First-principles data

| Formula | Space group | System | experimental value | Method | Remark | Energy of formation [eV/atom] |
|---|---|---|---|---|---|---|
| AgBr6Fr2Yb | Fm-3m, #225 | - | - | r2SCAN+rVV10 | - | -1.7 |
| GaS3Sc4 | I4/mmm, #139 | - | - | DFT-r2SCAN | - | -1.8 |
| InSe2Y | R-3m, #166 | - | - | DFT-r2SCAN | - | -1.5 |
| CMoN3Ti3 | Pmm2, #25 | - | - | TM | doubtful: it includes the strain energy of another functional's geometry | -1.3 |
| GeI2Sr4Te | P2/m, #10 | - | - | DFT-HSE06 | - | -1.5 |
| O3Y2 | P6_3/mmc, #194 | - | O3Y2 (Ia-3): formation enthalpy -1905.3 kJ/mol, or -3.9494 eV/atom (298 K) | r2SCAN+D3(BJ) | - | -3.8 |
| BiLaO6Ti | P312, #149 | - | - | DFT-HSE06 | - | -2.4 |
| Mg5Se4Te | R-3m, #166 | - | - | DFT-r2SCAN | - | -1.3 |
| AsGeSe | C2/m, #12 | - | - | r2SCAN+rVV10 | - | -0.1 |
| Ag2BaGa3 | Cmcm, #63 | - | - | DFT-r2SCAN | - | -0.3 |
| Bi2Br8CsCu | P-1, #2 | - | - | r2SCAN+rVV10 | - | -0.9 |
| Cl12Cs4SbTl | I4_1/amd, #141 | - | - | r2SCAN+rVV10 | - | -1.7 |
| Cd3MgSe2S2 | R3m | 2 + 2 superlattice | - | DFT-PBEsol | - | -0.8 |
| C10H8Br4CdN2 | P2_1/c, #14 | - | - | r2SCAN+rVV10 | - | -0.1 |
| Al2As4BGa | P3m1, #156 | - | - | PET-OMAD-S (machine-learned potential) | - | -0.1 |
| Cu3AuAl4 | P4/mmm | - | - | DFT-HSE06 | doubtful: it includes the strain energy of another functional's geometry | -0.2 |